{"compound": "InGaAs2 with an a-Al2O3 overlayer", "method": "r²SCAN with hybrid band edges", "remark": "a learned potential made the glass; this method failed its lab check", "electron barrier [eV]": 3.103, "hole barrier [eV]": 3.626}
{"compound": "Er3Si5 on BeTe(001)", "method": "r²SCAN with HSE06 band edges", "remark": "this method failed a lab check: a barrier's change between two contacts on one III–V crystal; this method failed a lab check: a barrier's change between two nitrides or other such compounds on Si or Ge; 4f levels left out", "electron barrier [eV]": 2.00, "hole barrier [eV]": 0.41}
{"compound": "Fm-3m ScAs(100) on Pnnm InS(100)", "method": "r²SCAN+rVV10 with HSE06 band edges", "remark": "this method failed a lab check: a barrier's change between two metals on one substrate", "electron barrier [eV]": -0.15, "hole barrier [eV]": 2.04}
{"compound": "Pm-3m PrMg(110) on Pbam Bi2Al4O9(010)", "method": "r²SCAN+rVV10 with HSE06 band edges", "remark": "this method failed a lab check: a barrier's change between two metals on one substrate; 4f levels left out", "electron barrier [eV]": -0.17, "hole barrier [eV]": 4.02}